## NiGaSi2O6 [R3]
HSE06 results
calculated E_gap: 0.00 eV

## TiMoRuPt [Pmmm]
r²SCAN+SOC results
calculated E_gap: 0.00 eV

## In4NP2As [R3m], at 4 GPa
HSE06 results
calculated E_gap: 0.00 eV

## TaPd6Zn [P4/mmm]
HSE12s results
calculated E_gap: 0.00 eV

## Ca2MnHfO6 [P2_1/c]
HSE06 results
calculated E_gap: 3.71 eV

## Fr2PdF5 [P4/mmm], +0.5% biaxial strain in the (001) plane
MS-B86bl results
calculated E_gap: 0.00 eV

## TiPoO4 [Pc]
r²SCANh results
calculated E_gap: 3.94 eV

## CSe2 [P42/mnm], at 3 GPa, started as P41212
r²SCAN+D3(BJ) results
calculated E_gap: 1.31 eV